Computed values

We ran r2SCAN on Pt3DySi2 [#74] and found that its unit cell volume (24 atoms) is 401.8 Å³.